## K8Cu2Mo3O16 (P1)
r2SCAN results
net magnetic moment: 0.00 μB per formula unit

## GdSO4Cl (P21/c)
PBE+U results
remark: other calculations of this phase find no net moment
net magnetic moment: 7.0 μB/formula unit

## C8H28F10N4O2Ti2 (P21/c)
LC-ωPBE results
remark: not the ground state
total magnetization per formula unit: 0.00 μ_B

## Hf2GeSb3 (P-4m2)
r2SCAN results
total spin moment: 0.00 μB per formula unit

## Cu6ZnO8 (Fm-3m)
r2SCAN results
remark: the magnetic order is undecided
net moment per formula unit: 2.0 μB

## Mn2Nb20O17 (I4/mmm)
r2SCAN results
remark: the magnetic order is undecided
magnetic moment: 0.00 μB/formula unit

## Na2NiPbO4 (P2/m)
r2SCAN results
remark: other calculations of this phase find no net moment
net moment: 2.0 μB/formula unit

## Hg2As2O3 (I213)
HSE06+D3 results
total magnetic moment: 0.00 μB/formula unit

## Fe5Ir (C2/m)
MGGAC results
remark: another spin order may be lower
magnetic moment: 14.55 μB/formula unit

## PaAs (Fm-3m)
r2SCAN results
net magnetic moment: 0.00 μB/formula unit

## CrSi2-type HfSn2
r2SCAN+rVV10 results
total magnetic moment per formula unit: 0.00 μB

## CaPt5 (P6/mmm)
r2SCAN results
net moment: 0.00 μB/formula unit

## AcBiTe (P4/nmm)
r2SCAN+D4 results
net magnetic moment: 0.00 μB/formula unit

## Fe3MnCo2Ni6 (Pm)
SCAN results
remark: another spin order may be lower
magnetic moment: 19.48 μB per formula unit

## Y2CrO6 (C2/c)
r2SCAN results
magnetic moment: 0.00 μB/formula unit

## Pr5As2O10Cl (C2/m)
r2SCAN+rVV10 results
remark: 4f moments left out
magnetic moment: 0.00 μB per formula unit

## CsY(CN2)F2 (P4/nmm)
r2SCAN results
magnetic moment: 0.00 μB/formula unit

## K2LiNbO4 (Pca21)
r2SCAN results
total spin moment: 0.00 μB/formula unit

## EuCd2As2 (P-3m1)
LDA (VWN) results
magnetic moment per formula unit: 6.96 μB

## Fe3Ni (Cmmm)
HSE06 results
total spin moment: 9.17 μB/formula unit

## Y4U2O11 (C2)
r2SCAN+U results
total spin moment: 2.00 μB/formula unit

## Au3AsS3 (P-43m)
r2SCAN+rVV10 results
total moment μ_tot: 0.00 μB per formula unit

## PdNiAuAg (Cm)
LDA results
magnetic moment: 0.40 μB/formula unit

## Ru3GaGeAs (Amm2)
r2SCAN results
total spin moment: 0.00 μB per formula unit

## Re2Se3S (P-1)
r2SCAN+rVV10 results
total magnetization per formula unit: 0.00 μ_B

## Ba4YRe2O12 (R-3m)
r2SCAN results
magnetic moment per formula unit: 1.00 μB

## Li3Mn2OsO6 (C2/m)
r2SCAN results
remark: the magnetic order is undecided
net magnetic moment: 7.00 μB per formula unit

## CaC2-type BaC2
r2SCAN results
magnetic moment per formula unit: 0.00 μB

## Ba2LaCu2TaO8 (P4/mmm)
HSE06 results
total magnetic moment: 0.00 μB/formula unit

## tetragonal InTe (I4/mcm)
r2SCAN+rVV10 results
total spin moment: 0.00 μB per formula unit

## Na2CrOCl5 (Cm)
HSE06 results
remark: another spin order may be lower
total moment μ_tot: 1.00 μB per formula unit

## B14As3P11 (P3m1)
r2SCAN+rVV10 results
magnetic moment per formula unit: 0.00 μB